Computed values

1. tetragonal CuNpAs₂ (P4/nmm, no. 129): r2SCAN ωp 3.38 eV, √⟨v_F²⟩ 4.91 ×10⁵ m/s, ρλ 23.3 ×10⁻¹⁶ Ω m², smallest principal plasma frequency 0.79 eV, maximum plasma energy ħω_p 4.10 eV, product of resistivity and electron mean free path along the most favourable axis 15.9 ×10⁻¹⁶ Ω m²
2. monoclinic Bi₂Y₄AsP (P2/m, no. 10): r²SCAN+rVV10 ωp 2.35 eV, √⟨v_F²⟩ 6.37 ×10⁵ m/s, ρλ 58.3 ×10⁻¹⁶ Ω m², smallest principal plasma frequency 2.16 eV, maximum plasma energy ħω_p 2.50 eV, product of resistivity and electron mean free path along the most favourable axis 52.2 ×10⁻¹⁶ Ω m²